Be$_3$Mg$_2$S$_2$Se$_3$ (No. 160)
functional: BEEF-vdW
unit-cell volume (hexagonal axes, Z = 3): 592.5 Å³

B1 yttrium antimonide
functional: DFT (r2SCAN)
unit-cell volume (Z = 4): 239.7 Å³

GeSiO$_4$ (No. 4)
functional: DFT (PBEsol)
unit-cell volume (12 atoms): 175.1 Å³
volume per atom: 14.59 Å³

CdBa$_2$As$_2$ (No. 36)
functional: OFR2
unit-cell volume (Z = 4): 633.2 Å³
volume per atom: 31.66 Å³

CdAg$_2$GeS$_2$TeSe (No. 1)
functional: DFT (LDA)
unit-cell volume: 194.8 Å³
number of atoms in the cell: 8

In$_5$Zr$_4$Mg (No. 123)
functional: DFT (PBEsol)
unit-cell volume: 214.1 Å³
number of atoms in the cell: 10
volume per atom: 21.41 Å³

LuSi$_2$ (lutetium disilicide) (No. 63)
functional: DFT (r2SCAN)
unit-cell volume (Z = 4): 221.9 Å³
volume per atom: 18.49 Å³

Sn3Te4 (R-3m)
functional: r²SCAN+rVV10
unit-cell volume (hexagonal axes, 21 atoms): 669.3 Å³

C2HgN2Te2 (P21/c)
functional: PET-MAD-S 1.6+D3(BJ) (machine-learned potential)
remark: doubtful: it relaxed to a cell whose proportions differ from the given one's by over 8%
unit-cell volume (Z = 2): 349.6 Å³

BiSbTe$_3$ (No. 160)
functional: DFT (PBEsol)
unit-cell volume (hexagonal axes): 470.7 Å³
number of formula units Z: 3

PuMnCeO$_6$ (No. 102)
functional: r²SCAN+U
unit-cell volume: 250.4 Å³
number of formula units Z: 2

Cd$_3$Sb$_2$S$_4$Te$_2$ (No. 166)
functional: BEEF-vdW
unit-cell volume (hexagonal axes, Z = 3): 857.7 Å³

FeCuLaBaO$_5$ (No. 25)
functional: r²SCAN+U
unit-cell volume: 120.7 Å³
number of formula units Z: 1

Zn$_4$PbTe$_5$ (No. 139)
functional: MACE-MPA-0 (machine-learned potential)
unit-cell volume: 539.5 Å³
number of formula units Z: 2

Ir$_4$NbMg$_3$ (No. 123)
functional: DFT (r2SCAN)
unit-cell volume: 120.2 Å³
number of formula units Z: 1

C$_{13}$H$_{11}$BrO$_2$ (No. 4)
functional: r²SCAN+rVV10
unit-cell volume: 518.4 Å³
number of atoms in the cell: 54
volume per atom: 9.600 Å³